crystal & space group & system & functional & atom-projected moment m of the Co atoms closest to the surface [μB] \\
\hline
CoPd$_2$Te$_2$ (cobalt palladium telluride) & Ibam & (110) face, Pd termination above Te & r2SCAN & 1.75 \\